| crystal | symmetry | system | functional | remark | result |
|---|---|---|---|---|---|
| Mg4Nb2O9 | P-3c1 | Li on Mg's site, site 4d at 1/3 2/3 0.02 | HSE06 | further charges may be stable | transition level ε(0/-) measured from the VBM 0.68 eV; transition level ε(0/-) measured down from the CBM 4.59 eV |
| orthorhombic Sb$_{2}$Se$_{3}$ | Pnma | Si substituting for Sb (Si$_{\mathrm{Sb}}$), Wyckoff position 4c at (0.36, 0.25, 0.96), growth conditions giving the defect its lowest formation energy | r2SCAN+rVV10 with HSE06 band edges | - | formation energy in the +1 charge state with the Fermi level at the valence band maximum 0.25 eV; formation energy in the 0 charge state with the Fermi level at the valence band maximum 1.36 eV; formation energy in the -1 charge state with the Fermi level at the valence band maximum 2.17 eV |
| RhSn4 | I41/acd | - | r²SCAN | - | number of electrons in occupied 4d states per Rh atom 8.5; barycentre of the filled part of the Rh 4d band referenced to the Fermi energy -2.74 eV; number of electrons in occupied 5s states per Sn atom 1.5; barycentre of the filled part of the Sn 5s band referenced to the Fermi energy -7.02 eV; number of electrons in occupied 5p states per Sn atom 2.4; barycentre of the filled part of the Sn 5p band referenced to the Fermi energy -3.33 eV |
| orthorhombic Cs$_{2}$Ce$_{2}$Se$_{5}$ | Cmce | - | r2SCAN+rVV10 | - | energy above the hull (EAH) 45 meV per atom; cohesive energy (E$_{coh}$) 4.42 eV per atom; crystallographic density D$_{x}$ 5.56 g/cm3 |
| triclinic Er$_{4}$(Te$_{4}$O$_{10}$)(SO$_{4}$)$_{4}$ | P$\bar{1}$ | - | r²SCAN | - | bulk/shear modulus ratio 1.10; longitudinal sound velocity 3.45 km/s; transverse acoustic velocity 2.21 km/s; v$_{m}$ 2.43 km/s; Θ$_{D}$ 295 K; κ$_{min}$ 0.73 W/mK |
| Ba12Pt5Ag | C2/m | - | r2SCAN+rVV10 | - | G 6 GPa; Young modulus 17 GPa |
| cubic TiRhIr$_{6}$ | Fm$\bar{3}$m | - | r²SCAN | - | σ$_{abs}$/V for a small spherical nanoparticle in water at λ = 400–700 nm 7.8 μm²/μm³; σ$_{abs}$/V for a small spherical nanoparticle in water at λ = 700–1350 nm 2.5 μm²/μm³ |
| Ru2Si on Si(110), with segregated H | - | - | r2SCAN with HSE06 band edges | this method failed its lab check | Schottky barrier height for electrons 0.64 eV; Schottky barrier height for holes 0.48 eV |
| triclinic Ag$_{2}$HgNpO$_{6}$ | P$\bar{1}$ | - | HSE06 | - | calculated minimum direct band gap 0.91 eV; calculated E$_{g}$ (with SOC) 0.74 eV |
| monoclinic CrTiBr$_{6}$ | C2/c | - | r2SCAN+U+rVV10 | - | m* of holes at 8° from the a-axis 3.7 m_0; effective mass of holes in the b direction 24 m_0; hole effective mass at 8° from the normal to the ab plane 29 m_0 |
| monoclinic C$_{11}$H$_{15}$CrN$_{2}$O$_{10}$ | C2/c | - | r2SCAN+rVV10 shifted to the HSE06 gap | - | n (λ = 589 nm, E nearly ⊥ ab) 1.52; refractive index n at 8° from [100] (λ = 589 nm) 1.70; b-axis refractive index at 589 nm 2.00 |
| triclinic Zn(AsF$_{6}$)$_{2}$ | P$\bar{1}$ | at 300 kelvin | r2SCAN+rVV10 | - | frequency at 50% cumulative lattice thermal conductivity for 100 nm grains 51 1/cm; frequency at 90% cumulative lattice thermal conductivity for 100 nm grains 205 1/cm |
| InGa6AlN8 | P3m1 | neutral N vacancy (site 3 of 8), 48-atom cell | r²SCAN | doubtful: the moment doesn't fit the electron count, so bands are partly filled on this k-mesh | net magnetic moment of the simulation cell (spin only) 0.510 μ_B; largest on-site spin moment 0.025 μ_B |
| rhombohedral YbAgO$_{2}$ | R$\bar{3}$m | (0001)-oriented surface, top layer half a layer of Ag, then O, from the bulk band edges | r²SCAN | - | VBM depth below vacuum 4.0 eV |
| monoclinic V$_{8}$CrMo | C2/m | - | PBEsol | - | N(E) within ~0.2 eV of E$_{F}$ 1.363 states/eV per atom |
| tetragonal La$_{2}$ScRh$_{3}$Ge$_{4}$ | P$\bar{4}$m2 | - | r²SCAN | - | number of electrons in occupied 4d states per Rh atom 8.4; barycentre of the filled part of the Rh 4d band referenced to the Fermi energy -2.51 eV; number of electrons in occupied 4s states per Ge atom 1.4; barycentre of the filled part of the Ge 4s band referenced to the Fermi energy -8.79 eV; number of electrons in occupied 4p states per Ge atom 2.9; barycentre of the filled part of the Ge 4p band referenced to the Fermi energy -2.86 eV |
| rhombohedral Ni$_{3}$C | - | (10$\bar{1}$0) biaxial strain, ε$_{∥}$ = +2%, ε$_{⊥}$ = 0 | HSEsol | - | N(E) within ~0.2 eV of E$_{F}$ 0.373 states/eV per atom; elastic strain energy 10.77 meV per atom; mean in-plane normal stress in the tension-positive convention 8.913 GPa |
| SnB2S4 | Cccm | - | r2SCAN + SOC | - | intrinsic thermopower at 900 K 308 μV/K |
| CsBe4(BO3)3 | Pnma | at 600 K | r²SCAN | - | cubic force at classical thermal amplitudes (% of harmonic) 18; percentage contribution of four-phonon processes to the scattering of heat-carrying phonons 15; percentage of κ$_{lat}$ carried by phonon coherences 38 |
| rhombohedral Co$_{3}$Se$_{8}$ | R$\bar{3}$ | - | HSE06 | - | calculated bandgap E$_{g}$ for a single spin orientation 1.59 eV |
| F-43m GaSb(110) on Fddd Ag2SeO4(011) | - | - | r2SCAN+rVV10 | - | work of separation 0.91 J/m^2; shortest distance across the interface 2.01 Å; dipole-induced potential shift at the interface -0.69 eV |
| AuGeTe2 | Pmm2 | - | r2SCAN+rVV10 | - | mean atomic volume 24 Å^3/atom |
| monoclinic C$_{4}$H$_{10}$N$_{4}$O$_{2}$ | P2$_{1}$/c | - | r2SCAN+rVV10 shifted to the HSE06 gap | - | index of refraction for a-polarized light (589 nm) 1.66; n(589 nm, E ⊥ ab) 1.71; b-axis refractive index at 589 nm 1.74 |
| wurtzite ZnTe | P63mc | +3% biaxial strain in the (11-20) plane | HSE06 | - | lowest Γ-point phonon frequency excluding acoustic modes (imaginary reported as negative) 45.39 1/cm |